First-principles data

ZnGeO3 (Ibam)
functional: rigid-ion Morse (force field)
remark: doubtful: it relaxed to a cell whose proportions differ from the given one's by over 8%
unit cell volume (Z = 8): 557.5 Å³

SnTeSe4 (C2/m, no. 12)
functional: HSE06+D3(BJ)
unit cell volume: 301.3 Å³
number of atoms in the cell: 12

Zr2MoPd (P4/mmm, no. 123)
functional: r²SCAN
cell volume V: 74.11 Å³
number of formula units Z: 1

InGa4Al2N7 (R3m)
functional: PBEsol
unit cell volume (hexagonal axes): 490.0 Å³
number of formula units Z: 3
volume per atom: 11.67 Å³

Al4Sb3Se (Cmmm, no. 65)
functional: MACE-MPA-0 (machine-learned potential)
unit cell volume: 359.5 Å³
number of formula units Z: 2

FeCo (Imma, no. 74)
functional: PBE
volume of the unit cell: 91.39 Å³
number of atoms in the cell: 8

RbAgS3 (C2/c, no. 15)
functional: PBEsol
cell volume (Z = 4): 514.0 Å³
volume per atom: 25.70 Å³

Ti3Nb3Sb2 (R32, no. 155)
functional: r2SCAN+rVV10
volume of the unit cell (hexagonal axes): 427.9 Å³
number of atoms in the cell: 24

Mg2BN2Br (C2/c, no. 15)
functional: r²SCAN
unit cell volume: 370.6 Å³
number of formula units Z: 4

Ti3Co2Ga3 (P-62m, no. 189)
functional: r²SCAN
unit-cell volume: 113.7 Å³
number of atoms in the cell: 8

GaAlNSb (P3m1, no. 156)
functional: LDA
volume of the conventional unit cell (Z = 1): 71.44 Å³

AuGeAs2 (C2/m, no. 12)
functional: PET-OMAD-S (machine-learned potential)
conventional cell volume: 156.6 Å³
number of atoms in the cell: 8

VMnAlB2 (Amm2, no. 38)
functional: SevenNet-0 (machine-learned potential)
conventional cell volume (10 atoms): 96.64 Å³
volume per atom: 9.664 Å³

La2SnTe (R-3m, no. 166)
functional: PBE
volume of the unit cell (hexagonal axes): 423.6 Å³
number of atoms in the cell: 12

Sc4InGeC2 (P-6m2, no. 187)
functional: r2SCAN-L
volume of the conventional unit cell: 140.5 Å³
number of formula units Z: 1
volume per atom: 17.56 Å³

Ba2GaN (Pnma)
functional: r2SCAN+rVV10
unit cell volume: 453.9 Å³
number of atoms in the cell: 16

Al3In2GaP3As3 (Cm, no. 8)
functional: revPBE+D3(BJ)
unit cell volume (24 atoms): 547.9 Å³

CsCaSb (P4/nmm)
functional: r²SCAN
unit cell volume (Z = 2): 263.1 Å³
volume per atom: 43.85 Å³

Hf2ZrC3 (I4/mmm, no. 139)
functional: PBEsol
volume of the unit cell (12 atoms): 148.9 Å³

CaAgCuSi2 (I-4m2, no. 119)
functional: r2SCAN-L
unit cell volume (Z = 2): 177.4 Å³

Mg2CdO3 (P4/nmm, no. 129)
functional: PBEsol
unit-cell volume (Z = 2): 129.9 Å³
volume per atom: 10.82 Å³

Ag6AsPS8 (Pm)
functional: r²SCAN
cell volume V (Z = 1): 351.4 Å³

nickel diarsenide (NiAs2) (C2/c, no. 15)
functional: PET-OMAD-S (machine-learned potential)
unit cell volume (12 atoms): 205.0 Å³

SrCoNi3O8 (R-3m)
functional: PBEsol
unit cell volume (hexagonal axes): 472.5 Å³
number of atoms in the cell: 39

antimony selenide (Sb2Se3) (P21/m, no. 11)
functional: PBEsol
unit cell volume (10 atoms): 284.1 Å³

AuScSTe (R3m)
functional: LDA
volume of the unit cell (hexagonal axes, 12 atoms): 297.4 Å³

lutetium monotelluride (LuTe) (P4/nmm, no. 129)
functional: PBEsol
unit-cell volume (4 atoms): 104.1 Å³
volume per atom: 26.02 Å³

B2 zirconium cobalt (Pm-3m, no. 221)
functional: PBEsol
unit cell volume: 30.86 Å³
number of atoms in the cell: 2
volume per atom: 15.43 Å³

Li5TaO5 (C2/m, no. 12)
functional: SevenNet-l3i5 (machine-learned potential)
unit-cell volume: 221.0 Å³
number of atoms in the cell: 22

TaFeAl (Imma, no. 74)
functional: r²SCAN
volume of the unit cell: 171.5 Å³
number of atoms in the cell: 12

Ni3HgGa2 (P4/mmm, no. 123)
functional: PBEsol
unit cell volume (Z = 1): 77.48 Å³

Mg3Y6Al2In (Immm, no. 71)
functional: PBEsol
unit cell volume (Z = 2): 590.9 Å³